Crystal; Space group; Case; Theory; Remark; Result
rhombohedral Cd2Ga3CrO8; R-3m; -; r2SCAN+U shifted to the HSE06 gap; -; "photon energy hν at the 1 per micron onset of direct absorption 4.01 eV; theoretical absorption onset energy minus bandgap 0.74 eV; photon energy hν at the 10 per micron onset of direct absorption 4.70 eV; absorption coefficient at 589 nm from direct transitions 0.00 per μm; η_max of an ideal 0.5 μm thick solar cell (direct transitions only) 0.1 %"
YZrO3; C2; -; r²SCAN; -; "Frohlich coupling strength for holes 5.23; average longitudinal optical (LO) phonon energy 60 meV"
tetragonal Ti4MoNi3; P4/mmm; (301)-oriented surface, spin polarisation off; r²SCAN; -; surface energy per unit area 2.3 J/m^2
rhombohedral CaSeO3; R-3; -; r²SCAN; -; net magnetization 0.0 μ_B/atom
ScHf3N5; P-1; -; r²SCAN; -; "density 9.39 g/cc; energy above the convex hull of competing phases 0 meV per atom"
B1 LuN; -; temperature: 600 K; r²SCAN; -; "κL 14 W/m·K; κ_lat without phonon-isotope scattering 14 W/m·K; lattice thermal conductivity at a crystallite size of 100 nm 10 W/m·K; lattice contribution to the thermal diffusivity 4.6 mm²/s; volumetric specific heat at constant volume 2.96 MJ/(m³ K); anharmonic linewidth/frequency (heat-capacity-weighted, %) 3.0"
Nb10Sn7; P-31m; -; r²SCAN; -; "average Nb Bader charge 0.64 e; average Sn Bader charge -0.92 e"
orthorhombic Ca3SiO; Imma; native oxygen interstitial, in the growth limit that most favours this defect; r2SCAN with HSE06 band edges; further charges may be stable; formation energy E_f of the defect with charge 0 for a Fermi level at the top of the valence band 1.92 eV
tetragonal Zr3Ru4Bi; P4/mmm; -; r2SCAN+rVV10; -; "density 10.39 g/cc; energy above the convex hull of competing phases 110 meV per atom; cohesive energy 6.33 eV/atom; electronic density of states at the Fermi level N(EF) 0.31 per eV per atom"
Ag10Si3S11; P-1; Si vacancy; HSE; -; "(2+/0) transition level above the valence band 0.51 eV; (2+/0) transition level below the conduction band 1.50 eV; (3−/4−) transition level above the valence band 1.46 eV; (3−/4−) transition level below the conduction band 0.55 eV"
NASICON-type NaHf2(AsO4)3; -; nitrogen replacing oxygen, 36f site at (0.01, 0.19, 0.19); r2SCAN with HSE06 band edges; -; emission bandwidth at 300 K for electron capture by a center of charge 0 0.77 eV
tetragonal Ta2VC3; P4/nmm; -; BEEF-vdW; -; electronic density of states near the Fermi level (within about 0.4 eV) 0.448 states/eV per atom
tetragonal PdTeI; P42/mmc; (001)-oriented surface, slab thickness = 5.6 Å; WC; doubtful: it includes the strain energy of another functional's geometry; surface energy per unit area 0.2 J/m^2
orthorhombic Ag3PSe4; Pmn21; bismuth replacing silver (site 2 of 2), 1 out of 12; mBEEF; doubtful: it includes the strain energy of another functional's geometry; substitution energy E_sub 0.8 eV
rhombohedral LiFeZr2O6; R3; -; MACE-MPA-0 (machine-learned potential); -; mean atomic volume 12 Å^3/atom
C30H24CoN4O14; P-1; -; r2SCAN+rVV10; -; "E above hull 290 meV per atom; cohesive energy 5.14 eV/atom; density 1.78 g/cc"
TiAl3-type InPd3; I4/mmm; -; GGA-PBEsol; -; formation enthalpy -0.5 eV/atom
tetragonal MnPt2Ga; P4/mmm; -; SevenNet-0 (machine-learned potential); not the ground state; softest optical mode frequency at q = 0 (negative if unstable) 34.89 cm^-1
monoclinic Cu3Ti2Ta2O12; C2/m; -; r2SCAN+U; -; mean atomic volume 11 Å^3/atom
rhombohedral CaLa2Au; R-3m; -; GGA-PBEsol; -; softest optical mode frequency at q = 0 (negative if unstable) 53.47 cm^-1
monoclinic Ba3Ta2S8; P2/m; -; r2SCAN+rVV10; -; "ratio of bulk to shear moduli (K/G) 2.39; longitudinal sound velocity 3.76 km/s; speed of sound (transverse waves) 1.95 km/s; vm 2.18 km/s; Debye temp. 222 K; amorphous limit of the lattice thermal conductivity 0.50 W/m·K"
LaCu2Ga; R-3m; -; r²SCAN; -; "G-modulus 27.3 GPa; Young's modulus (Y) 73.4 GPa; Poisson ratio (ν) 0.35; density 7.15 g/cc; modulus of hydrostatic compression 78.7 GPa; universal anisotropy index A^U 1.5"
monoclinic La3CuO6; P2/m; -; vdW-DF2; -; hole effective mass (harmonic mean over directions) 2.979 m0
orthorhombic SrYCuSe2S; Cmcm; -; r2SCAN with spin–orbit coupling; -; "undoped electrical conductivity over relaxation time along the a axis at 900 K 0.0024 ×10¹⁸ per Ω m s; intrinsic b-axis conductivity per unit relaxation time (σb/τ) at T = 900 K 0.0012 ×10¹⁸ per Ω m s; σcc/τ at zero doping and T = 900 K 0.00088 ×10¹⁸ per Ω m s"
orthorhombic Li3SbS4; Pmn21; -; r²SCAN; -; mean atomic volume 22 Å^3/atom
orthorhombic Ni(O2)F; C2221; -; r2SCAN+U; -; DOS at the Fermi level 0.12 per eV per atom
orthorhombic TaTiN2; Pmc21; -; r²SCAN; -; "density 8.550 g/cc; mean nearest-neighbour (NN) spacing 2.011 Å; length of lattice vector a 3.217 Å; b-axis length 5.590 Å; unit cell dimension c 5.548 Å; Ti-site bond length averaged over the 4 nearest neighbours 2.023 Å"
tetragonal Al4GeSb2Te; I-42m; -; r2SCAN+rVV10; -; net magnetization 0.0 μ_B/atom
hexagonal La3BeInS7; P63; -; r²SCAN; -; "La 5d electron count per atom (filled states) 1.7; La 4f electron count per atom (filled states) 0.2; DOS-weighted average of E − E_VBM over occupied La 4f states -1.24 eV; In 5s electron count per atom (filled states) 0.9; DOS-weighted average of E − E_VBM over occupied In 5s states -6.67 eV; In 5p electron count per atom (filled states) 1.6"
orthorhombic BaBr2; Pnma; after r2SCAN+rVV10 structural relaxation; HSE; -; theoretical band-gap energy 5.3 eV
ScZrNiPt; F-43m; -; r²SCAN; -; "optical reflectivity R at 450 nm 36 %; optical reflectivity R at 550 nm 40 %; optical reflectivity R at 633 nm 48 %; optical reflectivity R at 650 nm 49 %"
monoclinic NaCa2Ni2O6; C2/c; -; r2SCAN+U; -; mean atomic volume 11 Å^3/atom